{"formula": "SnV4Ge5", "sg": "I-4", "xc": "PET-OMAD-S (machine-learned potential)", "lowest optical phonon at the zone centre (negative if imaginary) [cm⁻¹]": -107.2}
{"formula": "Ti3Pt3BeSb2", "sg": "P3m1", "xc": "DFT (r2SCAN)", "net moment [μB/atom]": 0.00}
{"formula": "CuKLa₂Se₆", "sg": "C2/c", "xc": "hybrid DFT (HSE06)", "calculated least direct gap [eV]": 1.56}
{"formula": "Ba2MgAl3", "sg": "R-3m", "xc": "DFT (r2SCAN)", "width of the hyperbolic range of photon energy [eV]": 0.00, "chroma C*": 4, "lightness L*": 81, "redness a*": -2, "yellowness b*": 3, "least plasma energy over polarisations [eV]": 3.87}
{"formula": "CoMnScTa", "sg": "P4mm", "xc": "DFT (r2SCAN)", "volume [Å³/atom]": 14.6}
{"formula": "MoNbS₂Se₂", "sg": "P3m1", "case": "As incorporated on the Se sublattice (As_Se) (next to 3 Mo), sublattice concentration 1/8", "xc": "PET-OMat-S (machine-learned potential)", "remark": "doubtful: it includes the strain energy of another functional's geometry", "substitution energy [eV]": 1.11}
{"formula": "As₂CaMg₂", "sg": "P3̄m1", "case": "fixed CaMg₂Sb₂ cell", "xc": "HSE06@PBE", "calculated smallest direct gap [eV]": 1.411}
{"formula": "As₃Cd₄Rb", "sg": "P4/mmm", "xc": "hybrid DFT (HSE06)", "calculated least direct gap [eV]": 0.64}
{"formula": "body-centered cubic Li", "xc": "rSCAN", "density of states within about 0.4 eV of the Fermi level [states/eV per atom]": 0.451}
{"formula": "LaNi8", "sg": "R-3m", "xc": "DFT (r2SCAN)", "volume [Å³/atom]": 13.3}
{"formula": "IRhTe", "sg": "P3m1", "xc": "hybrid DFT (HSE06)", "calculated band gap [eV]": 0.95}
{"formula": "GaN₂Y", "sg": "P4̄m2", "xc": "rSCAN", "hole mass (harmonic mean over directions) [m_e]": 1.414}